First-principles data

Within r²SCAN, BeZnSi2As4 (space group I-4) (at 300 K) is found to have a 50% quantile of the κ$_L$-weighted phonon frequency distribution for a 100 nm grain size of 81 1/cm and a 90% quantile of the κ$_L$-weighted phonon frequency distribution for a 100 nm grain size of 171 1/cm.
HfLaSbO$_6$ (space group P-31c) (temp. 300 K) was studied in r²SCAN, where its 50% quantile of the κ$_L$-weighted phonon frequency distribution for a 100 nm grain size equals 64 1/cm and its 90% quantile of the κ$_L$-weighted phonon frequency distribution for a 100 nm grain size equals 207 1/cm.
Sr4SeS3 (space group P4/mmm) (at 600 K) was studied in r2SCAN+rVV10, where its 50% quantile of the κ$_L$-weighted phonon frequency distribution for a 100 nm grain size equals 76 1/cm and its 90% quantile of the κ$_L$-weighted phonon frequency distribution for a 100 nm grain size equals 136 1/cm.
AgSO$_4$ (space group P-1) (temp. 300 K) was studied in r²SCAN, where its 50% quantile of the κ$_L$-weighted phonon frequency distribution for a 100 nm grain size equals 61 1/cm.
Within r2SCAN+rVV10, Gd$_2$TeS$_2$ (space group P-3m1) (temp. 300 K) is found to have a 50% quantile of the κ$_L$-weighted phonon frequency distribution for a 100 nm grain size of 61 1/cm and a 90% quantile of the κ$_L$-weighted phonon frequency distribution for a 100 nm grain size of 122 1/cm.
Within r2SCAN+rVV10, ZnSr$_2$P$_2$ (space group Cmc2$_1$) (temp. 300 K) is found to have a 50% quantile of the κ$_L$-weighted phonon frequency distribution for a 100 nm grain size of 67 1/cm and a 90% quantile of the κ$_L$-weighted phonon frequency distribution for a 100 nm grain size of 162 1/cm.
Sr2MgAs2 (space group Cmc21) (at 600 K) was studied in r2SCAN+rVV10, where its 50% quantile of the κ$_L$-weighted phonon frequency distribution for a 100 nm grain size equals 52 1/cm and its 90% quantile of the κ$_L$-weighted phonon frequency distribution for a 100 nm grain size equals 114 1/cm.
ZrPO$_4$F (space group C2/c) (temp. 300 K) was studied in r²SCAN, where its 50% quantile of the κ$_L$-weighted phonon frequency distribution for a 100 nm grain size equals 72 1/cm and its 90% quantile of the κ$_L$-weighted phonon frequency distribution for a 100 nm grain size equals 285 1/cm.
ScAsS$_3$ (space group Pnma) (temp. 600 K) was studied in r2SCAN+rVV10, where its 50% quantile of the κ$_L$-weighted phonon frequency distribution for a 100 nm grain size equals 77 1/cm and its 90% quantile of the κ$_L$-weighted phonon frequency distribution for a 100 nm grain size equals 165 1/cm.
β-VO$_5$P (temp. 600 K) was studied in r²SCAN, where its 50% quantile of the κ$_L$-weighted phonon frequency distribution for a 100 nm grain size equals 91 1/cm and its 90% quantile of the κ$_L$-weighted phonon frequency distribution for a 100 nm grain size equals 445 1/cm.
Ce$_2$BaO$_4$ (space group Pnma) (temp. 300 K) was studied in r2SCAN+U, where its 50% quantile of the κ$_L$-weighted phonon frequency distribution for a 100 nm grain size equals 63 1/cm and its 90% quantile of the κ$_L$-weighted phonon frequency distribution for a 100 nm grain size equals 150 1/cm.
Within r2SCAN+rVV10, AgIn₂AsTe₂ (space group I4̄m2) (300 K) is found to have a 50% quantile of the κ$_L$-weighted phonon frequency distribution for a 100 nm grain size of 40 1/cm and a 90% quantile of the κ$_L$-weighted phonon frequency distribution for a 100 nm grain size of 89 1/cm.